First-principles data

CdSiSb2 (space group I-42d), Si interstitial (Si_i)
functional: r²SCAN+rVV10 with HSE06 band edges
E(0/2+) - E_VBM: 0.22 eV
E_CBM - E(0/2+): 0.72 eV
E(−/0) - E_VBM: 0.74 eV
E_CBM - E(−/0): 0.20 eV
E(2−/−) - E_VBM: 0.74 eV
E_CBM - E(2−/−): 0.19 eV

P63/mmc SrIn2P2(0001) on Fm-3m CaO(100)
functional: r²SCAN+rVV10
work of separation (WoS): 0.673 J/m²
minimum atom–atom distance between film and substrate: 2.21 angstrom
interfacial dipole: 2.56 eV

Ba2CrZrO6 (space group I4/mmm)
functional: hybrid DFT (HSE06)
maximum absolute local magnetic moment on Cr (atomic-sphere integration): 1.70 μB

LaMnHfO5 (space group C2)
functional: r²SCAN+U
net magnetic moment μ: 0.0 μ_B/atom